Q: What does r²SCAN+rVV10 give for F$_{16}$H$_4$MgSb$_2$ (space group P-1)?
A: The electron mass (at 14° from [011]) is 0.86 m_e, the electron mass (at 23° from the normal to the ac plane) is 0.96 m_e and the electron mass (at 8° from a) is 0.97 m_e.

Q: What does r²SCAN+rVV10 give for BeTe$_2$Zn (space group P-4m2)?
A: The electron mass (in the ab plane) is 0.41 m_e and the electron mass (along c) is 0.23 m_e.

Q: What does r2SCAN meta-GGA give for GeHLiSr$_2$ (space group P2$_1$/m)?
A: The electron mass (at 8° from a) is 0.55 m_e, the electron mass (along b) is 0.69 m_e and the electron mass (at 8° from the normal to the ab plane) is 1.6 m_e.

Task: estimate the r2SCAN meta-GGA result for BaO$_5$TeZn (space group C2/c).
Answer: electron mass (at 11° from [101]) 0.34 m_e, electron mass (along b) 0.35 m_e and electron mass (at 7° from [10−1]) 0.41 m_e

Q: What does r2SCAN meta-GGA give for AuF$_6$Zn (space group P2$_1$/c)?
A: The electron mass (along b) is 3.7 m_e, the electron mass (at 9° from the normal to the bc plane) is 4.9 m_e and the electron mass (at 9° from c) is 5.4 m_e.

Q: What does r²SCAN+U give for NiO$_7$P$_2$ (space group P2$_1$)?
A: The electron mass (along [10−1]) is 0.69 m_e, the electron mass (along b) is 0.76 m_e and the electron mass (at 23° from [101]) is 3.8 m_e.

Q: What does r²SCAN+U give for Fe$_2$IrO$_9$Sr$_3$ (space group C2/m)?
A: The electron mass (at 9° from c) is 0.58 m_e and the electron mass (at 9° from the normal to the bc plane) is 1.3 m_e.

Q: What does r²SCAN+rVV10 give for K$_2$LaPmTe$_4$ (space group P2/m)?
A: The electron mass (at 7° from a) is 0.50 m_e, the electron mass (along b) is 0.51 m_e and the electron mass (at 7° from the normal to the ab plane) is 0.75 m_e.

Task: estimate the r²SCAN+rVV10 result for F$_2$ORu (space group Pca2$_1$).
Answer: electron mass (along c) 1.8 m_e and electron mass (along a) 5.3 m_e

Task: estimate the r2SCAN meta-GGA result for AlCsO$_8$Si$_3$ (space group P-1).
Answer: electron mass (at 12° from the normal to the bc plane) 0.46 m_e and electron mass (across that direction) 0.50 m_e

Task: estimate the r2SCAN meta-GGA result for GeLiO$_5$Sb (space group C2/c).
Answer: electron mass (at 8° from the normal to the ab plane) 0.39 m_e, electron mass (along b) 0.40 m_e and electron mass (at 8° from a) 0.48 m_e

Q: What does r²SCAN+U give for MgMnO$_4$Si (space group Pnma)?
A: The electron mass (along b) is 0.42 m_e, the electron mass (along a) is 0.43 m_e and the electron mass (along c) is 0.44 m_e.

Q: What does r²SCAN+U give for CuNi$_2$O$_{24}$P$_6$Ti$_3$ (space group P1)?
A: The electron mass (along [11−1]) is 19 m_e.

Task: estimate the r²SCAN+rVV10 result for Cl$_6$KNa$_2$Pr (space group R3).
Answer: electron mass (in the ab plane) 8.9 m_e and electron mass (along c) 16 m_e

Task: estimate the r²SCAN+U+rVV10 result for KCdNiCl6 (space group C2).
Answer: electron mass (along b) 2.3 m_e

Task: estimate the r2SCAN meta-GGA result for AgFeS2 (space group I-42d).
Answer: electron mass (in the ab plane) 1.9 m_e and electron mass (along c) 0.98 m_e

Task: estimate the r²SCAN+rVV10 result for CsTl2Sn2Cl7 (space group Imm2).
Answer: electron mass (along c) 1.0 m_e, electron mass (along b) 1.4 m_e and electron mass (along a) 3.0 m_e

Task: estimate the r2SCAN meta-GGA result for As$_2$Ca$_5$O$_{12}$Si (space group P2$_1$2$_1$2$_1$).
Answer: electron mass (along b) 0.51 m_e, electron mass (along c) 0.55 m_e and electron mass (along a) 0.56 m_e

Task: estimate the r2SCAN meta-GGA result for Na2IrF6 (space group P42/mnm).
Answer: electron mass (in the ab plane) 42 m_e and electron mass (along c) 27 m_e

Task: estimate the r2SCAN meta-GGA result for Rb3SrPb2F9 (space group P-3m1).
Answer: electron mass (in the ab plane) 0.84 m_e and electron mass (along c) 1.4 m_e

Task: estimate the r2SCAN meta-GGA result for CsF$_6$PuSn (space group P1).
Answer: electron mass (along a) 9.9 m_e

Task: estimate the r2SCAN meta-GGA result for Li$_4$Np$_3$Se$_8$Y (space group R-3m).
Answer: electron mass (in the ab plane) 0.42 m_e and electron mass (along c) 0.63 m_e

Q: What does r2SCAN meta-GGA give for CuLaMg$_2$S$_4$ (space group Cmcm)?
A: The electron mass (along b) is 0.47 m_e, the electron mass (along a) is 0.52 m_e and the electron mass (along c) is 0.66 m_e.

Q: What does r²SCAN+rVV10 give for BaCuSTe$_2$Y (space group Cmcm)?
A: The electron mass (along a) is 0.27 m_e, the electron mass (along b) is 0.57 m_e and the electron mass (along c) is 0.74 m_e.

Task: estimate the r²SCAN+rVV10 result for AsKLiRb (space group R3m).
Answer: electron mass (in the ab plane) 0.18 m_e and electron mass (along c) 0.19 m_e

Task: estimate the r2SCAN meta-GGA result for BBaF$_3$O (space group P2$_1$/c).
Answer: electron mass (along b) 0.49 m_e, electron mass (at 19° from the normal to the bc plane) 0.54 m_e and electron mass (at 19° from c) 0.65 m_e

Q: What does r²SCAN+rVV10 give for C$_{18}$H$_{14}$MnN$_8$O$_4$ (space group P-1)?
A: The electron mass (at 9° from [1−10]) is 2.0 m_e and the electron mass (at 8° from [110]) is 4.8 m_e.

Q: What does r²SCAN+rVV10 give for I$_4$LiY (space group P2/m)?
A: The electron mass (along b) is 0.37 m_e, the electron mass (along [101]) is 1.1 m_e and the electron mass (along [10−1]) is 27 m_e.

Q: What does r²SCAN+rVV10 give for BiCeK$_2$S$_4$ (space group P2/m)?
A: The electron mass (along b) is 0.23 m_e, the electron mass (at 5° from the normal to the bc plane) is 0.81 m_e and the electron mass (at 5° from c) is 2.9 m_e.

Q: What does r²SCAN+rVV10 give for AgPRb$_2$Se$_4$ (space group P-1)?
A: The electron mass (at 4° from b) is 0.34 m_e, the electron mass (at 26° from a) is 0.71 m_e and the electron mass (at 15° from the normal to the ab plane) is 1.1 m_e.

Task: estimate the r²SCAN+rVV10 result for BaLaCl5 (space group C2/c).
Answer: electron mass (at 2° from [10−1]) 42 m_e

Q: What does r²SCAN+rVV10 give for Br$_6$CdK$_2$Sn (space group R3)?
A: The electron mass (in the ab plane) is 0.42 m_e and the electron mass (along c) is 0.41 m_e.